{"compound": "ordered Cs0.5Li0.5Si", "space_group": "No. 227", "method": "r²SCAN", "ΔE_f [eV/atom]": -0.17}